{"compound": "Y-Au-Cu compound Y5AuCu4", "space_group": "No. 123", "method": "DFT (PBEsol)", "volume of the unit cell (Z = 1) [Å³]": 206.1, "volume per atom [Å³]": 20.61}
{"compound": "indium aluminum antimonide In3Al2Sb5", "space_group": "No. 119", "method": "DFT (r2SCAN)", "unit-cell volume (20 atoms) [Å³]": 655.9}
{"compound": "barium yttrium hydride Ba4Y3H17", "space_group": "No. 148", "method": "DFT (r2SCAN)", "unit cell volume (hexagonal axes) [Å³]": 2033, "number of atoms in the cell": 144, "volume per atom [Å³]": 14.12}
{"compound": "Rb2BeSiTe2Se2", "space_group": "No. 15", "method": "DFT (PBEsol)", "cell volume V (32 atoms) [Å³]": 1025}
{"compound": "Rh-Zn compound RhZn2", "space_group": "No. 63", "method": "DFT (r2SCAN)", "conventional cell volume [Å³]": 161.3, "number of formula units Z": 4}
{"compound": "Hf6Rh7Ga16", "space_group": "Fm-3m", "method": "DFT (r2SCAN)", "volume of the unit cell (116 atoms) [Å³]": 1837}
{"compound": "zirconium bismuth telluride Zr3BiTe", "space_group": "No. 11", "method": "r²SCAN+rVV10", "unit cell volume (10 atoms) [Å³]": 245.8, "volume per atom [Å³]": 24.58}
{"compound": "alpha-Ti3AlC2", "method": "MACE-MPA-0 (machine-learned potential)", "volume of the conventional unit cell [Å³]": 152.4, "number of atoms in the cell": 12}
{"compound": "sodium lanthanum aluminum germanide NaLaAl2Ge2", "space_group": "No. 25", "method": "DFT (PBEsol)", "volume of the unit cell [Å³]": 139.1, "number of atoms in the cell": 6}
{"compound": "AgCOBr", "space_group": "No. 31", "method": "HSE06+D3", "cell volume V [Å³]": 188.3, "number of formula units Z": 2}
{"compound": "Sc2SSe2", "space_group": "Immm", "method": "DFT-LDA", "unit-cell volume (Z = 2) [Å³]": 214.5}
{"compound": "Ga4PBi2Sb", "space_group": "I-42m", "method": "PBE+D3", "conventional cell volume [Å³]": 453.6, "number of atoms in the cell": 16, "volume per atom [Å³]": 28.35}
{"compound": "HfZrTi2Ta4Ge4", "space_group": "No. 38", "method": "MACE-MPA-0 (machine-learned potential)", "unit cell volume [Å³]": 432.5, "number of atoms in the cell": 24}
{"compound": "MnSeO3", "space_group": "No. 62", "method": "r²SCAN+U", "cell volume V (20 atoms) [Å³]": 248.4}
{"compound": "cesium yttrium indium bromide CsYIn2Br6", "space_group": "No. 146", "method": "DFT (PBEsol)", "unit cell volume (hexagonal axes) [Å³]": 1182, "number of atoms in the cell": 30, "volume per atom [Å³]": 39.40}
{"compound": "Ni-Zn-Al compound Ni2ZnAl", "space_group": "No. 225", "method": "DFT (r2SCAN)", "unit cell volume [Å³]": 186.4, "number of atoms in the cell": 16}
{"compound": "VPtO4", "space_group": "I41md", "method": "hybrid DFT (HSE06)", "remark": "not the ground state", "cell volume V [Å³]": 244.5, "number of atoms in the cell": 24, "volume per atom [Å³]": 10.19}
{"compound": "strontium niobium oxide Sr3Nb2O8", "space_group": "No. 166", "method": "r²SCANh", "cell volume V (hexagonal axes) [Å³]": 608.8, "number of atoms in the cell": 39}
{"compound": "potassium silver chromium fluoride K2AgCrF6", "space_group": "No. 225", "method": "DFT (PBE)", "unit cell volume [Å³]": 649.3, "number of formula units Z": 4}
{"compound": "Ag-Pd compound AgPd", "space_group": "No. 141", "method": "MACE-MPA-0 (machine-learned potential)", "unit-cell volume [Å³]": 132.7, "number of formula units Z": 4}
{"compound": "In4AlAs5", "space_group": "Cm", "method": "PET-OMAD-S (machine-learned potential)", "unit cell volume [Å³]": 541.5, "number of formula units Z": 2, "volume per atom [Å³]": 27.07}
{"compound": "hafnium titanium oxide HfTiO4", "space_group": "No. 125", "method": "WC", "unit-cell volume (12 atoms) [Å³]": 123.4}
{"compound": "Mg-Zr-Rh compound MgZr4Rh5", "space_group": "No. 123", "method": "r²SCAN+rVV10", "conventional cell volume [Å³]": 170.2, "number of formula units Z": 1}
{"compound": "Pt3Ag2Cu2", "space_group": "I4mm", "method": "optB88-vdW", "unit cell volume [Å³]": 212.1, "number of atoms in the cell": 14, "volume per atom [Å³]": 15.15}